Simulation summary

| crystal | space group | case | method | result |
|---|---|---|---|---|
| orthorhombic Y$_2$Pt$_2$Ni | No. 71 | - | r²SCAN | orientationally averaged unscreened plasma frequency 3.777 eV; product of resistivity and electron mean free path, averaged over directions 12.61 10⁻¹⁶ Ω m² |
| trigonal indium tellurate | No. 150 | - | r²SCAN | K$_0$ 165 GPa |
| AgGaTeSe | Cc | Se vacancy | r²SCAN+rVV10 with HSE06 band edges | zero-phonon energy for electron capture at a centre of charge 0 0.86 eV; relaxation energy E$_{rel}$ (electron capture, initial charge 0) 0.97 eV |
| tetragonal Pd$_4$Se (100)/tetragonal InGaP$_2$ (100) [zincblende (110)] interface | - | - | r²SCAN+rVV10 | minimum interfacial distance 2.28 Å |